DFT results

Task: estimate the r2SCAN result for Co$_2$RhGa$_4$ in I4/mmm.
Answer: largest atomic moment 1.07 μB, magnetisation 0.00 T, size of the spin polarisation at Fermi level 0.00 % and lead of parallel spins over the best other order -25 meV per magnetic atom

Q: What does r2SCAN+U give for Rb$_3$Co$_2$F$_9$ in C2?
A: The formation energy is -2.58 eV/atom.

Q: What does HSE06 give for Ga$_3$P$_2$As in P6$_3$mc?
A: The calculated band gap is 1.81 eV.

Task: estimate the r2SCAN+rVV10 result for R-3m HgIn (11-20) on P-6m2 MoP (10-10).
Answer: work of separation 1.36 J/m², shortest distance across 2.62 Å and contact potential -1.39 eV

Task: estimate the r2SCAN+rVV10 result for C17H13BrN4O2S in P-1.
Answer: field gradient Vzz (S) 15.7 ×10²¹ V/m², field gradient's asymmetry (S) 0.73, quadrupole coupling size (S) 26.3 MHz, highest NQR line (S) 14.3 MHz, field gradient Vzz (Br) 71.8 ×10²¹ V/m² and field gradient's asymmetry (Br) 0.08

Task: estimate the PBEsol result for pyrite-type MgSe2 in Pa-3 (temperature: 300).
Answer: lattice thermal conductivity in its best direction at 300 K by the Boltzmann equation in PBEsol 5.61 W/(m K), mean lattice thermal conductivity with one isotope of each element at 300 K by the Boltzmann equation in PBEsol 6.04 W/(m K), share of the heat-carrying phonons' scattering that is by four-phonon collisions at 300 K by the Boltzmann equation in PBEsol 13.5 %, free path beyond which half of the heat is carried at 300 K by the Boltzmann equation in PBEsol 27.3 nm, lattice thermal conductivity along a at 300 K by the Boltzmann equation in PBEsol 5.61 W/(m K) and lattice thermal conductivity along b at 300 K by the Boltzmann equation in PBEsol 5.61 W/(m K)

Task: estimate the r2SCAN shifted to the HSE06 gap + spin-orbit coupling result for Cs$_2$TlPCl$_6$ in Fm-3m.
Answer: direct absorption at 589 nm 8.3 per μm and efficiency of an ideal solar cell 0.5 μm thick by direct absorption 27.5 %

Q: What does r2SCAN give for the As 3d core level of Al2SbAs in P-4m2 (reference: arsenic, in space group 166)?
A: The binding energy from the valence band top is 40.36 eV, the binding energy shift is -1.34 eV, the initial state part of the shift is -1.80 eV and the screening part of the shift is 0.46 eV.

Q: What does r2SCAN give for CaPd$_2$AsP in I4mm?
A: The interband ε2 (0.5 eV) is 21, the interband ε2 (0.75 eV) is 14, the interband ε2 (1 eV) is 13, the interband ε2 (1.25 eV) is 13, the interband ε2 (1.5 eV) is 10 and the interband ε2 (2 eV) is 16.

Q: What does r2SCAN give for BaBiAlO$_4$ in P2$_1$/m?
A: The electrons per atom (filled shells, Ba 5p) is 5.9, the band centre from the valence band top (filled shells, Ba 5p) is -10.59 eV, the electrons per atom (filled shells, Bi 6s) is 1.6, the band centre from the valence band top (filled shells, Bi 6s) is -8.18 eV, the electrons per atom (filled shells, Bi 6p) is 1.5 and the band centre from the valence band top (filled shells, Bi 6p) is -3.12 eV.

Task: estimate the r2SCAN + spin-orbit coupling result for YFeRuGe₂ in I-4m2, No. 119.
Answer: magnetic anisotropy constant -0.54 MJ/m³ and magnetic anisotropy energy -0.29 meV per magnetic atom

Q: What does LAK give for Pb$_4$HgS$_5$ in I4?
A: The calculated band gap is 1.01 eV.